Computed values

## MnAu<sub>6</sub>Zn (C2/m, No. 12)
r2SCAN meta-GGA results
minimum Au–Zn interatomic distance: 2.80 Å
minimum Mn–Au interatomic distance: 2.83 Å
first-neighbor distance r(Au–Au): 2.84 Å

## Li<sub>2</sub>AcRhH<sub>8</sub> (P-3m1, No. 164)
r2SCAN shifted to the HSE06 gap results
refractive index n (λ → ∞): 2.16
high-frequency relative permittivity: 4.66
index of refraction n for 589 nm light: 2.25
long-wavelength refractive-index anisotropy: 0.054
Δn(589 nm): 0.056
V-number: 16